DFT results

According to r2SCAN+rVV10, Ag3Sn(100) on YPd3(111) has a W_sep of 2.62 J/m^2, a shortest interatomic distance across the interface of 2.69 Å and a contact potential difference Φ(Ag3Sn) − Φ(YPd3) of 0.364 eV. According to r2SCAN+rVV10, BaS(100) on Tm2O2S(0001) has a W_sep of 0.578 J/m^2, a shortest interatomic distance across the interface of 2.79 Å and a dipole-induced potential shift at the interface of -0.658 eV. According to r2SCAN+rVV10, Si(110) on KPrO2(10-14) has a W_sep of 0.96 J/m^2, a shortest interatomic distance across the interface of 1.62 Å and a dipole-induced potential shift at the interface of 2.31 eV. According to r2SCAN+rVV10, Cmcm ZrTe5(010) on Pm-3m MgAu(111) has a W_sep of 0.746 J/m^2, a shortest interatomic distance across the interface of 2.79 Å and a contact potential difference Φ(ZrTe5) − Φ(MgAu) of 0.925 eV.